* intermetallic YMg₂Ni₉ (space group R-3m, rhombohedral): DFT (r2SCAN) calculated bandgap energy 0.00 eV